Computed values

Q: What does r2SCAN+rVV10 give for tetragonal ScVAsSe₂ in P4/nmm, no. 129?
A: The cell volume V (Z = 2) is 232.6 Å³.